Formula & Symmetry & Case & Method & Result \\
\hline
MgTiWP₃O₁₂ & Cc & - & HSE06 & theoretical band gap Eg 1.74 eV \\
InTe & Fm-3m & (100) surface, ending in InTe over InTe & r2SCAN+rVV10 & displacement of surface indium atoms away from the middle of the slab -0.01 Å; displacement of surface tellurium atoms away from the middle of the slab 0.25 Å \\
Ga₃InZn₄Sr₂ & P4̄m2 & - & r2SCAN & plasma energy ħω_p 5.76 eV; RMS Fermi velocity 8.89 ×10⁵ m/s; resistivity–mean free path product (ρλ) 13.6 ×10⁻¹⁶ Ω m²; minimum plasma energy ħω_p 5.39 eV; largest intraband plasma frequency 5.94 eV; ρλ product along the best axis 12.6 ×10⁻¹⁶ Ω m² \\
CuIr₂Y₂ & Immm & - & r2SCAN & 44 component of the elastic stiffness tensor in Voigt notation 26.0 GPa; 55 component of the elastic stiffness tensor in Voigt notation 39.9 GPa; 66 component of the elastic stiffness tensor in Voigt notation 47.1 GPa \\
NiRuHfSi₂ & I4̄m2 & - & PET-OMat-S (machine-learned potential) & incompressibility 186 GPa \\
SnInPt₂Ba₂Ge₄ & P4mm & 2 + 2 superlattice & HISS & theoretical band gap Eg 0.00 eV \\
Li4InSbO6 & C2 & - & r2SCAN + SOC & valence-band spin splitting 7 meV; spin-splitting energy ΔE (CB) 0.00 meV \\
Sc₃Cu₂CsTe₆ & C2/m & - & HSE06 + SOC & Seebeck coefficient S of the undoped material in its most conductive direction at 300 K 557 μV K⁻¹; Seebeck coefficient S of the undoped material in its most conductive direction at 600 K 286 μV K⁻¹; Seebeck coefficient S of the undoped material in its most conductive direction at 900 K 180 μV K⁻¹; 300 K undoped thermopower along the axis of second-highest σ -151 μV K⁻¹; 600 K undoped thermopower along the axis of second-highest σ -138 μV K⁻¹; 900 K undoped thermopower along the axis of second-highest σ -126 μV K⁻¹ \\